When elpasolite CLLC (space group Fm-3m) is calculated with PET-OMat-S (machine-learned potential), the unit cell volume is 1275 Å³ and the number of formula units Z is 4.
We ran r²SCAN+U on BiNiO(AsO4) (space group P-1) and found that its volume of the unit cell is 209.1 Å³, its number of formula units Z is 2 and its volume per atom is 13.07 Å³.